HfNb2Mn (space group Immm) / r²SCAN / energy above the convex hull 115 meV per atom / E$_{coh}$ 5.57 eV/atom / DOS at E$_F$ 0.71 per eV per atom / γ$_{band}$ 6.72 mJ/(mol K²) / theoretical density 10.3 g/cm^3 / E$_{form}$ (SOC) 0.037 eV/atom
eta-carbide-type OPt$_2$Zr$_4$ / r²SCAN / energy above the convex hull 12 meV per atom / E$_{coh}$ 6.82 eV/atom / DOS at E$_F$ 0.81 per eV per atom / γ$_{band}$ 13.44 mJ/(mol K²) / theoretical density 10.41 g/cm^3 / E$_{form}$ (SOC) -1.539 eV/atom
Ge$_3$Te$_4$Y$_8$Zn (space group R-3m, rhombohedral) / r²SCAN+rVV10 / energy above the convex hull 63 meV per atom / E$_{coh}$ 4.94 eV/atom / DOS at E$_F$ 0.35 per eV per atom / γ$_{band}$ 13.3 mJ/(mol K²) / theoretical density 5.72 g/cm^3 / E$_{form}$ (SOC) -1.275 eV/atom
Ba$_4$Cu$_3$Pd (space group Pmm2, orthorhombic) / r²SCAN / energy above the convex hull 54 meV per atom / E$_{coh}$ 3.13 eV/atom / DOS at E$_F$ 0.75 per eV per atom / γ$_{band}$ 14.16 mJ/(mol K²) / theoretical density 5.42 g/cm^3
CaIn$_4$Se$_8$Sn (space group R3m, rhombohedral) / r²SCAN+rVV10 / energy above the convex hull 104 meV per atom / E$_{coh}$ 3.49 eV/atom / DOS at E$_F$ 0.27 per eV per atom / γ$_{band}$ 8.8 mJ/(mol K²) / theoretical density 5.25 g/cm^3 / E$_{form}$ (SOC) -0.777 eV/atom
RhTa$_5$ (space group Cmmm, orthorhombic) / r²SCAN / energy above the convex hull 32 meV per atom / E$_{coh}$ 7.75 eV/atom / DOS at E$_F$ 0.65 per eV per atom / γ$_{band}$ 9.12 mJ/(mol K²) / theoretical density 16.24 g/cm^3 / E$_{form}$ (SOC) -0.219 eV/atom
CuPd$_5$ (space group Cmmm, orthorhombic) / r²SCAN / energy above the convex hull 0.0 meV per atom / E$_{coh}$ 4.11 eV/atom / DOS at E$_F$ 1.26 per eV per atom / γ$_{band}$ 17.88 mJ/(mol K²) / theoretical density 11.44 g/cm^3
Mg$_{14}$SnZn (space group Amm2, orthorhombic) / r²SCAN / energy above the convex hull 55 meV per atom / E$_{coh}$ 1.80 eV/atom / DOS at E$_F$ 0.39 per eV per atom / γ$_{band}$ 14.9 mJ/(mol K²) / theoretical density 2.48 g/cm^3 / E$_{form}$ (SOC) -0.010 eV/atom
MgIrB4 (space group Pbam) / r²SCAN / energy above the convex hull 58 meV per atom / E$_{coh}$ 5.85 eV/atom / DOS at E$_F$ 0.11 per eV per atom / γ$_{band}$ 1.62 mJ/(mol K²) / theoretical density 7.58 g/cm^3 / E$_{form}$ (SOC) -0.246 eV/atom
Ti4TaFe (space group C2/m) / r²SCAN / energy above the convex hull 70 meV per atom / E$_{coh}$ 5.23 eV/atom / DOS at E$_F$ 0.89 per eV per atom / γ$_{band}$ 12.60 mJ/(mol K²) / theoretical density 7.52 g/cm^3 / E$_{form}$ (SOC) -0.011 eV/atom
Co$_3$GaLa$_2$ (space group Fmmm, orthorhombic) / r²SCAN / energy above the convex hull 144 meV per atom / E$_{coh}$ 4.26 eV/atom / DOS at E$_F$ 0.66 per eV per atom / γ$_{band}$ 9.30 mJ/(mol K²) / theoretical density 7.01 g/cm^3
CeNaPu$_2$Se$_4$ (space group P2/m, monoclinic) / r²SCAN+rVV10 / energy above the convex hull 15 meV per atom / E$_{coh}$ 4.88 eV/atom / DOS at E$_F$ 0.49 per eV per atom / γ$_{band}$ 9.20 mJ/(mol K²) / theoretical density 7.66 g/cm^3 / E$_{form}$ (SOC) -1.881 eV/atom
Li2Ba3UO6 (space group C2/m) / r²SCAN+U / energy above the convex hull 56 meV per atom / DOS at E$_F$ 0.07 per eV per atom / γ$_{band}$ 1.9 mJ/(mol K²) / theoretical density 5.64 g/cm^3 / total DOS at the Fermi energy calculated with SOC 0.07 per eV per atom
ScIrAu2 (space group P4/mmm) / r²SCAN / energy above the convex hull 77 meV per atom / E$_{coh}$ 5.11 eV/atom / DOS at E$_F$ 0.17 per eV per atom / γ$_{band}$ 1.56 mJ/(mol K²) / theoretical density 15.78 g/cm^3 / E$_{form}$ (SOC) -0.623 eV/atom
Ba$_3$IrO$_9$Ru$_2$ (space group R-3m, rhombohedral) / r²SCAN / energy above the convex hull 0.0 meV per atom / E$_{coh}$ 5.41 eV/atom / DOS at E$_F$ 0.19 per eV per atom / γ$_{band}$ 6.8 mJ/(mol K²) / theoretical density 7.55 g/cm^3 / E$_{form}$ (SOC) -1.990 eV/atom
Pt$_7$Rh$_4$Ru (space group P-3m1, trigonal) / r²SCAN / energy above the convex hull 40 meV per atom / E$_{coh}$ 5.64 eV/atom / DOS at E$_F$ 1.51 per eV per atom / γ$_{band}$ 42.7 mJ/(mol K²) / theoretical density 17.76 g/cm^3 / E$_{form}$ (SOC) 0.007 eV/atom
CoCr$_8$ (space group I4/mmm, tetragonal) / r²SCAN / energy above the convex hull 72 meV per atom / E$_{coh}$ 3.55 eV/atom / DOS at E$_F$ 0.53 per eV per atom / γ$_{band}$ 11.16 mJ/(mol K²) / theoretical density 6.94 g/cm^3
Rh$_3$Sn (space group Pm-3m, cubic) / r²SCAN / energy above the convex hull 44 meV per atom / E$_{coh}$ 5.14 eV/atom / DOS at E$_F$ 0.89 per eV per atom / γ$_{band}$ 8.36 mJ/(mol K²) / theoretical density 11.75 g/cm^3 / E$_{form}$ (SOC) -0.240 eV/atom
FeNi$_3$ (space group C2/m, monoclinic) / r²SCAN / energy above the convex hull 83 meV per atom / E$_{coh}$ 4.70 eV/atom / DOS at E$_F$ 0.95 per eV per atom / γ$_{band}$ 8.96 mJ/(mol K²) / theoretical density 8.86 g/cm^3
CuGaMg$_4$ (space group C2/c, monoclinic) / r²SCAN / energy above the convex hull 46 meV per atom / E$_{coh}$ 2.35 eV/atom / DOS at E$_F$ 0.35 per eV per atom / γ$_{band}$ 4.98 mJ/(mol K²) / theoretical density 3.31 g/cm^3
AsOPdV (space group P4/nmm, tetragonal) / r²SCAN / energy above the convex hull 412 meV per atom / E$_{coh}$ 4.58 eV/atom / DOS at E$_F$ 0.67 per eV per atom / γ$_{band}$ 6.32 mJ/(mol K²) / theoretical density 6.87 g/cm^3
Ba$_3$MgO$_9$Rh$_2$ (space group P-3m1, trigonal) / r²SCAN / energy above the convex hull 30 meV per atom / E$_{coh}$ 5.03 eV/atom / DOS at E$_F$ 0.24 per eV per atom / γ$_{band}$ 8.4 mJ/(mol K²) / theoretical density 6.68 g/cm^3
Ca$_2$SrZn$_6$ (space group P6/mmm, hexagonal) / r²SCAN / energy above the convex hull 29 meV per atom / E$_{coh}$ 1.91 eV/atom / DOS at E$_F$ 0.60 per eV per atom / γ$_{band}$ 12.78 mJ/(mol K²) / theoretical density 4.56 g/cm^3
Pt5GeAs (space group P4/mmm) / r²SCAN / energy above the convex hull 128 meV per atom / E$_{coh}$ 5.21 eV/atom / DOS at E$_F$ 0.59 per eV per atom / γ$_{band}$ 9.73 mJ/(mol K²) / theoretical density 16.67 g/cm^3 / E$_{form}$ (SOC) -0.145 eV/atom
In2SbTe (space group P4/mmm) / r²SCAN+rVV10 / energy above the convex hull 67 meV per atom / E$_{coh}$ 2.90 eV/atom / DOS at E$_F$ 0.30 per eV per atom / γ$_{band}$ 2.84 mJ/(mol K²) / theoretical density 6.98 g/cm^3 / E$_{form}$ (SOC) -0.251 eV/atom
Cu$_2$PtSe$_4$ (space group Imma, orthorhombic) / r²SCAN / energy above the convex hull 51 meV per atom / E$_{coh}$ 3.63 eV/atom / DOS at E$_F$ 0.49 per eV per atom / γ$_{band}$ 8.12 mJ/(mol K²) / theoretical density 7.60 g/cm^3 / E$_{form}$ (SOC) -0.260 eV/atom
Al$_3$Pd$_2$Sc$_3$Si (space group P-62m, hexagonal) / r²SCAN / energy above the convex hull 112 meV per atom / E$_{coh}$ 4.72 eV/atom / DOS at E$_F$ 0.33 per eV per atom / γ$_{band}$ 6.93 mJ/(mol K²) / theoretical density 4.81 g/cm^3
La2Ni3Si5 (space group Ibam) / r²SCAN / energy above the convex hull 0.0 meV per atom / E$_{coh}$ 5.28 eV/atom / DOS at E$_F$ 0.30 per eV per atom / γ$_{band}$ 7.1 mJ/(mol K²) / theoretical density 6.07 g/cm^3
Al$_4$Pt$_4$Th$_3$ (space group Immm, orthorhombic) / r²SCAN / energy above the convex hull 0.0 meV per atom / E$_{coh}$ 6.19 eV/atom / DOS at E$_F$ 0.58 per eV per atom / γ$_{band}$ 15.1 mJ/(mol K²) / theoretical density 11.92 g/cm^3 / E$_{form}$ (SOC) -1.201 eV/atom
Au$_2$TaZn (space group P4/mmm, tetragonal) / r²SCAN / energy above the convex hull 58 meV per atom / E$_{coh}$ 4.20 eV/atom / DOS at E$_F$ 0.62 per eV per atom / γ$_{band}$ 5.88 mJ/(mol K²) / theoretical density 16.13 g/cm^3 / E$_{form}$ (SOC) -0.156 eV/atom
ordered Hf$_{1.5}$Zr$_{0.5}$Al (space group Fmm2, orthorhombic) / r²SCAN / energy above the convex hull 53 meV per atom / E$_{coh}$ 5.65 eV/atom / DOS at E$_F$ 0.89 per eV per atom / γ$_{band}$ 6.27 mJ/(mol K²) / theoretical density 9.22 g/cm^3 / E$_{form}$ (SOC) -0.321 eV/atom
AlSi$_5$Y$_5$ (space group Cmcm, orthorhombic) / r²SCAN / energy above the convex hull 5 meV per atom / E$_{coh}$ 5.16 eV/atom / DOS at E$_F$ 0.48 per eV per atom / γ$_{band}$ 12.3 mJ/(mol K²) / theoretical density 4.37 g/cm^3